{"compound": "tungsten molybdenum oxide (WMoO6)", "space_group": "P4/mmm, tetragonal", "method": "PET-MAD-S 1.6 (machine-learned potential)", "cell volume V [Å³]": 109.2, "number of formula units Z": 1}
{"compound": "CrKCs2BrCl5", "space_group": "I4mm, tetragonal", "method": "DFT (r2SCAN)", "unit cell volume (Z = 2) [Å³]": 623.6}
{"compound": "GaTi3C2 MAX phase", "method": "WC", "conventional cell volume [Å³]": 147.2, "number of formula units Z": 2}
{"compound": "Cd5HgS3Te3", "space_group": "Cm", "method": "MACE-MPA-0 (machine-learned potential)", "volume of the unit cell (24 atoms) [Å³]": 749.6}
{"compound": "perovskite-type RbNbO3", "space_group": "Amm2", "method": "DFT (PBE)", "unit cell volume (10 atoms) [Å³]": 144.5}
{"compound": "SrP3", "space_group": "C2/m", "method": "DFT (r2SCAN)", "cell volume V [Å³]": 356.5, "number of atoms in the cell": 16}
{"compound": "barium yttrium telluride (BaY2Te4)", "space_group": "Pnma, orthorhombic", "method": "r²SCAN+rVV10", "unit cell volume (28 atoms) [Å³]": 992.9}
{"compound": "intermetallic LiTiIrSn", "space_group": "F-43m, cubic", "method": "DFT (PBEsol)", "unit cell volume [Å³]": 242.7, "number of formula units Z": 4, "volume per atom [Å³]": 15.17}
{"compound": "Fe2Ge", "space_group": "Pbcm", "method": "DFT (r2SCAN)", "unit cell volume (Z = 4) [Å³]": 144.8}
{"compound": "BeGeSb2", "space_group": "I-42d", "method": "DFT (r2SCAN)", "volume of the unit cell [Å³]": 406.1, "number of atoms in the cell": 16}
{"compound": "Sb2(HPO3)3", "space_group": "P-1", "method": "r²SCAN+rVV10", "unit cell volume (Z = 2) [Å³]": 462.1}
{"compound": "TeI2", "space_group": "P42/mnm", "method": "SevenNet-0+D3(BJ) (machine-learned potential)", "remark": "doubtful: it relaxed to a cell whose proportions differ from the given one's by over 8%", "unit cell volume [Å³]": 239.4, "number of atoms in the cell": 6}
{"compound": "Ag3Cl2Br", "space_group": "P-6m2", "method": "PBE+D3(BJ)", "cell volume V (6 atoms) [Å³]": 132.2, "volume per atom [Å³]": 22.03}
{"compound": "cadmium mercury zinc telluride (CdHgZnTe3)", "space_group": "P3m1, trigonal", "method": "DFT (r2SCAN)", "unit-cell volume (6 atoms) [Å³]": 197.3, "volume per atom [Å³]": 32.88}
{"compound": "rhenium niobium telluride (ReNbTe4)", "space_group": "P3m1, trigonal", "method": "rev-vdW-DF2", "unit cell volume [Å³]": 155.7, "number of formula units Z": 1}
{"compound": "Sr6AgAu5", "space_group": "Cmmm", "method": "DFT (r2SCAN)", "volume of the conventional unit cell [Å³]": 668.6, "number of formula units Z": 2, "volume per atom [Å³]": 27.86}
{"compound": "intermetallic UCo4Al", "space_group": "F-43m, cubic", "method": "DFT (r2SCAN)", "cell volume (Z = 4) [Å³]": 306.3}
{"compound": "intermetallic Ta4Nb3", "space_group": "P6/mmm, hexagonal", "method": "MACE-MPA-0 (machine-learned potential)", "volume of the unit cell [Å³]": 131.7, "number of formula units Z": 1}
{"compound": "neodymium cadmium sulfide (Nd4Cd15S21)", "space_group": "Cm, monoclinic", "method": "DFT (r2SCAN)", "unit cell volume [Å³]": 4213, "number of formula units Z": 4, "volume per atom [Å³]": 26.33}
{"compound": "intermetallic LiNiPd2", "space_group": "P4/mmm, tetragonal", "method": "DFT (PBEsol)", "unit cell volume (4 atoms) [Å³]": 50.12}
{"compound": "LaNF", "space_group": "C2/m, monoclinic", "method": "r²SCAN+rVV10", "cell volume [Å³]": 183.4, "number of atoms in the cell": 12}
{"compound": "pyrite-type PbO2", "space_group": "Pa-3", "method": "DFT (r2SCAN)", "unit cell volume [Å³]": 154.6, "number of atoms in the cell": 12, "volume per atom [Å³]": 12.88}
{"compound": "ordered Cd0.4Hg0.4Zn0.2Se", "space_group": "Cm, monoclinic", "method": "PET-OMAD-S (machine-learned potential)", "volume of the conventional unit cell [Å³]": 542.1, "number of atoms in the cell": 20}
{"compound": "praseodymium niobium vanadium oxide (Pr7Nb8VO32)", "space_group": "C2, monoclinic", "method": "DFT (r2SCAN)", "volume of the unit cell [Å³]": 1275, "number of atoms in the cell": 96}
{"compound": "caesium hexafluoroplatinate(IV)", "space_group": "Fm-3m, cubic", "method": "DFT (r2SCAN)", "volume of the unit cell [Å³]": 731.6, "number of formula units Z": 4}
{"compound": "Ga5N3Se2S", "space_group": "Pmm2, orthorhombic", "method": "PET-OMAD-S (machine-learned potential)", "conventional cell volume [Å³]": 171.3, "number of formula units Z": 1}
{"compound": "Al4SeS3Cl4", "space_group": "P3m1, trigonal", "method": "HSE06+D3", "cell volume [Å³]": 295.8, "number of formula units Z": 1, "volume per atom [Å³]": 24.65}
{"compound": "alpha-oxygen", "method": "rVV10", "volume of the unit cell (4 atoms) [Å³]": 69.18, "volume per atom [Å³]": 17.30}
{"compound": "cobalt(IV) oxide", "space_group": "C2/m, monoclinic", "method": "r²SCAN+U+rVV10", "cell volume V (24 atoms) [Å³]": 247.4}
{"compound": "Mg2Ca2PAsI2", "space_group": "P2/m, monoclinic", "method": "PET-MAD-S 1.6+D3(BJ) (machine-learned potential)", "conventional cell volume (Z = 1) [Å³]": 218.7}
{"compound": "titanium gallium antimonide (Ti5GaSb3)", "space_group": "P63/mcm, hexagonal", "method": "DFT (r2SCAN)", "unit cell volume [Å³]": 320.8, "number of formula units Z": 2}
{"compound": "Li2HgBr4", "space_group": "Ama2", "method": "PET-OMAD-S (machine-learned potential)", "unit cell volume [Å³]": 777.7, "number of formula units Z": 4}